Calculated properties

compound & space group & theory & remark & result \\
\hline
tetragonal Ti$_{3}$TaIn$_{2}$ & P4/mmm, tetragonal & r²SCAN & - & unit-cell volume (6 atoms) 111.2 Å³ \\
trigonal PdSnGe & P3m1, trigonal & r²SCAN & - & unit-cell volume (Z = 6) 383.2 Å³ \\
V2IrCu & P4/mmm & r²SCAN+SOC & - & unit-cell volume 52.69 Å³; number of formula units Z 1 \\
hexagonal ScPbPCl$_{2}$ & P-6m2, hexagonal & DFT-LDA & - & unit-cell volume 161.1 Å³; number of formula units Z 1 \\
Na2W2Re2O13 & I4/mmm & r²SCAN & - & unit-cell volume 468.2 Å³; number of formula units Z 2; volume per atom 12.32 Å³ \\
tetragonal CaF$_{2}$ & P4$_{2}$/mnm, tetragonal & r²SCAN & - & unit-cell volume 95.01 Å³; number of atoms in the cell 6 \\
orthorhombic Th$_{3}$Sb$_{2}$Te & Immm, orthorhombic & r²SCAN & - & unit-cell volume 385.7 Å³; number of atoms in the cell 12 \\
orthorhombic Br$_{4}$I$_{3}$Cl & Imm2, orthorhombic & r²SCAN+D3(BJ) & - & unit-cell volume 561.8 Å³; number of atoms in the cell 16; volume per atom 35.11 Å³ \\
tetragonal BaSrPF & P4/nmm, tetragonal & r²SCAN & - & unit-cell volume 222.8 Å³; number of formula units Z 2 \\
B1 CaS & - & rev-vdW-DF2 & - & unit-cell volume 181.3 Å³; number of atoms in the cell 8 \\
rhombohedral LaPdCu$_{2}$ & R3m, rhombohedral & SevenNet-l3i5 (machine-learned potential) & - & unit-cell volume (hexagonal axes) 231.9 Å³; number of formula units Z 3; volume per atom 19.33 Å³ \\
rhombohedral InTi$_{4}$Te$_{8}$ & R-3m, rhombohedral & r²SCAN+rVV10 & - & unit-cell volume (hexagonal axes) 1158 Å³; number of formula units Z 3 \\
monoclinic HfTeSe$_{4}$ & C2/m, monoclinic & rVV10 & - & unit-cell volume 328.5 Å³; number of atoms in the cell 12; volume per atom 27.38 Å³ \\
AlB2-type MgB$_{2}$ & P6/mmm, hexagonal & MACE-MPA-0 (machine-learned potential) & - & unit-cell volume (Z = 1) 28.38 Å³; volume per atom 9.461 Å³ \\
TiN & - & MEAM (force field) & - & unit-cell volume (Z = 4) 76.17 Å³; volume per atom 9.521 Å³ \\
Cs2MnCl6 & Fm-3m & r²SCAN+U+rVV10 & - & unit-cell volume (Z = 4) 1030 Å³; volume per atom 28.62 Å³ \\
orthorhombic HgCdSeTe & Pmm2, orthorhombic & Stillinger-Weber (force field) & - & unit-cell volume 123.1 Å³; number of atoms in the cell 4 \\
monoclinic Bi$_{2}$O$_{3}$ & C2/c, monoclinic & r²SCAN+rVV10 & - & unit-cell volume (Z = 8) 690.4 Å³ \\
trigonal Li$_{2}$CuO$_{3}$ & P3$_{1}$12, trigonal & r²SCAN & - & unit-cell volume 146.0 Å³; number of formula units Z 3; volume per atom 8.110 Å³ \\
hexagonal AgAlO$_{2}$ & P6$_{3}$/mmc, hexagonal & r²SCAN+D4 & - & unit-cell volume 87.13 Å³; number of formula units Z 2 \\
tetragonal MnIn & P4/mmm, tetragonal & r²SCAN & doubtful & unit-cell volume 37.26 Å³; number of atoms in the cell 2 \\
cubic ZrO$_{2}$ & - & DFT-LDA & - & unit-cell volume 126.9 Å³; number of atoms in the cell 12 \\
orthorhombic YFeAl & Amm2, orthorhombic & r²SCAN & - & unit-cell volume (Z = 8) 449.0 Å³ \\
orthorhombic TiAl$_{3}$ & Pmmm, orthorhombic & GGA-PBEsol & - & unit-cell volume 63.81 Å³; number of atoms in the cell 4; volume per atom 15.95 Å³ \\
NaCl-type GaN & - & DFT-LDA & - & unit-cell volume (8 atoms) 73.32 Å³ \\
monoclinic CuTi$_{2}$O$_{2}$(PO$_{4}$)$_{2}$ & P2$_{1}$/c, monoclinic & r²SCAN+U & - & unit-cell volume 339.3 Å³; number of atoms in the cell 30 \\
tetragonal NiPt$_{4}$Zn$_{5}$ & P4/mmm, tetragonal & r²SCAN & - & unit-cell volume 136.5 Å³; number of formula units Z 1; volume per atom 13.65 Å³ \\
monoclinic KBS$_{2}$ & C2/c, monoclinic & r²SCAN+rVV10 & - & unit-cell volume (Z = 4) 343.8 Å³ \\
triclinic Co$_{2}$Pt$_{3}$NiCu$_{2}$ & P-1, triclinic & EAM (force field) & - & unit-cell volume 98.11 Å³; number of atoms in the cell 8 \\
orthorhombic Ag$_{2}$NiGeSe$_{4}$ & Pmn2$_{1}$, orthorhombic & HSE & doubtful: it relaxed to a cell whose proportions differ from the given one's by over 8% & unit-cell volume 381.6 Å³; number of atoms in the cell 16 \\
ZrAuIn2 & P4/mmm & r²SCAN & - & unit-cell volume (4 atoms) 82.28 Å³ \\
monoclinic Ca$_{4}$NdO(BO$_{3}$)$_{3}$ & Cm, monoclinic & r²SCAN+rVV10 & - & unit-cell volume (Z = 2) 452.9 Å³ \\